Computed values

- V2CoNi (P4/mmm): DFT (r2SCAN) volume 12 Å³/atom
- Fe₂SrOS₂ (Pmmn, #59): r²SCAN with spin–orbit coupling magnetic anisotropy constant 0.54 MJ/m³, magnetic anisotropy energy 0.19 meV per magnetic atom
- CaLaNi2Si4 (Amm2), at 2 GPa: PET-MAD-S 1.6 (machine-learned potential) volume 17 Å³/atom
- ZnPt₃Sc₄ (R3̄m, #166): DFT (r2SCAN) permittivity at 633 nm (ε1) -5.5, permittivity at 633 nm (ε2) 7.0
- CdS (P6₃mc, #186), at a pressure of 1.5 GPa: DFT (PBEsol) lowest optical phonon at the zone centre (negative if imaginary) 10.36 cm⁻¹
- LaCe2O4I (P4/mmm): r²SCAN+U electron density of states mass 1.1 m_e, effective density of conduction states at 300 K 3e+19 per cm³, distance to the next conduction band of its spin 0.50 eV, distance to the conduction bottom of the other spin 0.03 eV, hole mass 6.3 m_e, hole density of states mass 3.5 m_e
- CuCo₄Nb (F4̄3m, #216): DFT (r2SCAN) magnetisation 0.90 T, spin polarisation at Fermi level -56 %
- Co5Al6 (Immm), (100) surface: DFT (r2SCAN) surface energy 2.2 J/m2
- CaAgF6 (C2/m): DFT (r2SCAN) distance to the next valence band of its spin 0.82 eV
- L12 AuPd₃: DFT (r2SCAN) net spin moment (with spin-orbit coupling) 0.00 μB per formula unit
- chalcopyrite Ga₂AsP, As self-interstitial, growth conditions giving the lowest defect formation energy: r²SCAN with HSE06 band edges formation energy with Fermi level in mid gap 3.93 eV
- Ga₃ZrHf₂ (Cmmm, #65), biaxially strained by +1.5% in the (001) plane: hybrid DFT (HSE06) volume 19 Å³/atom